Compound  Symmetry  Theory  Result
Rb2Li2ZrTe4  C2/m  r2SCAN  unit cell volume 575.1 Å³; number of formula units Z 2
cubic Fe-Co-Al compound FeCoAl2  Fm-3m  r2SCAN  unit cell volume (Z = 4) 181.8 Å³; volume per atom 11.36 Å³
orthorhombic hafnium oxide HfO2  Pbca  PBE  unit cell volume 283.5 Å³; number of atoms in the cell 24
orthorhombic Ga3NAs2  Imm2  PBEsol  unit cell volume (Z = 2) 218.6 Å³; volume per atom 18.22 Å³
cubic Sn4As3P  Pm-3m  SevenNet-0 (machine-learned potential)  unit cell volume 192.2 Å³; number of formula units Z 1
orthorhombic Ta-W-Al compound Ta6W5Al  Immm  HISS  unit cell volume 401.2 Å³; number of atoms in the cell 24; volume per atom 16.72 Å³
trigonal Al2NP  P3m1  PBEsol  unit cell volume (4 atoms) 59.77 Å³
trigonal titanium hafnium tungsten carbide Ti2Hf3WC3  P3m1  PET-OMAD-S (machine-learned potential)  unit cell volume 128.6 Å³; number of formula units Z 1
YSc2O4  Cmcm  r2SCAN  unit cell volume (28 atoms) 331.8 Å³
orthorhombic Ti-Cu compound Ti2Cu  Fmmm  MACE-MPA-0 (machine-learned potential)  unit cell volume (12 atoms) 184.1 Å³
WMoO5  I4mm  PBEsol  unit cell volume 246.5 Å³; number of formula units Z 2; volume per atom 17.61 Å³
monoclinic Zn3SbI3  Pm  SG4  unit cell volume (7 atoms) 233.5 Å³